DFT results

* cubic indium phosphide in F-43m, #216, (Cd(In)–S(P)) defect complex: HSE06 (remark: shallow levels aren't counted) only stable defect charge 0 e
* zincblende zinc telluride, point defect Al(Zn): HSE06 (remark: shallow levels aren't counted) only stable defect charge 1 e
* tetragonal SrTiO3 in I4/mcm, Sc on Ti's site: HSE06 (remark: sensitive to the host's soft mode; the perfect host can distort, which the reference lacks; shallow levels aren't counted) only stable defect charge -1 e